Au2 F8 Li1 (C2/m) was studied in r²SCAN+rVV10, where its d_NN(Au–F) equals 1.90 Å and its d_NN(Li–F) equals 1.90 Å.

C2 P1 Ta3 (P63/mmc) was studied in r2SCAN, where its plasma frequency equals 4.14 eV, its root mean square (RMS) electron velocity on the Fermi surface equals 4.95 ×10⁵ m/s, its resistivity–mean free path product (ρλ) equals 15.2 ×10⁻¹⁶ Ω m², its minimum unscreened plasma frequency equals 3.57 eV, its maximum plasma energy ħω_p equals 5.10 eV and its ρλ along the most favorable axis equals 10.6 ×10⁻¹⁶ Ω m².

Within r²SCAN+SOC, electrons as charge carriers in tarbuttite (Zn2(PO4)(OH)) is found to have a Seebeck coefficient S at T = 900 K and doping concentration 1e+18 cm⁻³ of -528 uV/K, a Seebeck coefficient S at T = 900 K and doping concentration 1e+19 cm⁻³ of -331 uV/K and a Seebeck coefficient S at T = 900 K and doping concentration 1e+20 cm⁻³ of -150 uV/K.

Within r²SCAN+rVV10, Ba1 Bi1 F7 Zn1 (P21/c) is found to have a ΔH_f of -3.1 eV per atom.

Within r²SCAN shifted to the HSE06 gap, K2S3O6 (Pnma) is found to have a RI at 589 nm (along a) of 1.71, a refractive index for 589 nm light polarised parallel to the b-axis of 1.60 and a refractive index n_c at 589 nm of 1.69. In experiments on it, the refractive index is 1.4934 (K5_1 type, at 589 nm, least principal value) and the refractive index is 1.5641 (K5_1 type, at 589 nm, middle principal value).

Within r2SCAN, Pd3 Pt1 Sr4 (Pmm2) is found to have an average Bader volume of Sr of 20.5 Å^3, an average Bader volume of Pd of 32.8 Å^3 and an average Bader volume of Pt of 34.8 Å^3.

Within HSE06, Br4 Co1 Cu1 (I-4) is found to have a computed direct gap E_g^dir of 1.93 eV.

Within r2SCAN, C2 Re2 Ta1 (R-3m) is found to have a bulk modulus of 372 GPa.

Within r2SCAN, Ag1 Ga1 In2 (P4/mmm) is found to have an Im ε_inter at ħω = 3 eV of 5.4 and an Im ε_inter at ħω = 5 eV of 1.6.

PbSnSeTe (R-3m) was studied in r2SCAN, where its frequency of the lowest Γ-point optical mode (negative values denote imaginary frequencies) equals -39.36 cm⁻¹.

Within PBEsol, the (100) surface of BaCa2Au2 (I4/mmm) (9.6 Å film) is found to have an electron work function of 2.8 eV.

Within PBEsol, ordered In0.5Al0.5Sb (P-4m2) ((001) plane strained biaxially by -0.8%) is found to have a frequency of the lowest Γ-point optical mode (negative values denote imaginary frequencies) of 34.18 cm⁻¹.

Au8 Ca1 (I4/mmm) was studied in r2SCAN, where its calcium 3d density of states at the Fermi energy per eV per calcium atom equals 0.26 and its gold 5d density of states at the Fermi energy per eV per gold atom equals 0.091.

Al1 Ca1 N3 Si1 (P21) (T/K = 600) was studied in r2SCAN, where its size of cubic forces relative to harmonic forces in per cent for classical thermal motion equals 18, its percent of heat-carrying phonon scattering due to four-phonon processes equals 7 and its percentage contribution of tunneling to thermal conductivity equals 6.

Y3Au2Cd3 (P-62m) was studied in r2SCAN, where its electronic density of states at the Fermi level N(E_F) equals 0.73 per eV per atom.

Within LDA, Br1 Cl2 I1 (P-1) (remark: doubtful) is found to have an average electron effective mass of 0.42 m_0.

Pd2CuAu (R3m) was studied in r2SCAN, where its ρ × λ (worst axis) equals 16.1 ×10⁻¹⁶ Ω m².

Se1 Te2 (P2/c) was studied in r2SCAN, where its ΔH_f equals 0.0 eV per atom.

K2ZnSnBi2 (P3m1) was studied in HSE06, where its frequency of the lowest Γ-point optical mode (negative values denote imaginary frequencies) equals 13.75 cm⁻¹.

Within r²SCAN+rVV10, Cl6 K2 Ta1 (Fm-3m) is found to have a V_zz(K) of -0.29 ×10²¹ V/m², a K quadrupolar asymmetry parameter η_Q of 0.00, an absolute value of eQV_zz/h at the potassium nucleus of 0.418 MHz, a frequency of the uppermost K NQR line of 0.209 MHz, a V_zz(Ta) of -26.3 ×10²¹ V/m² and a Ta quadrupolar asymmetry parameter η_Q of 0.00.

Within HSE06+SOC, electrons in MgHgSi2As4 (I-4) is found to have a Seebeck coefficient S at T = 300 K and doping concentration 1e+18 cm⁻³ of -234 uV/K, a Seebeck coefficient S at T = 300 K and doping concentration 1e+19 cm⁻³ of -103 uV/K and a Seebeck coefficient S at T = 300 K and doping concentration 1e+20 cm⁻³ of -56 uV/K.

F5 Rh1 Sr1 (C2/c) was studied in r2SCAN, where its convex hull distance ΔE_hull equals 48 meV per atom, its cohesive energy E_c equals 4.48 eV per atom and its density ρ equals 4.15 g/cm3.

Mn2 Ta1 (Fd-3m) was studied in r2SCAN, where its closest Mn–Mn contact distance equals 2.44 Å and its d_NN(Ta–Mn) equals 2.87 Å.

Within r2SCAN, Ca1 Ir2 O6 Sr1 (C2/m) (2/2 SL) is found to have a density ρ of 8.554 g/cm3, a mean nearest-neighbour (NN) spacing of 2.089 Å, a lattice constant a of 9.954 Å, a b of 3.204 Å, a cell parameter along the c axis of 14.80 Å and a conventional-cell β of 90.16 degrees.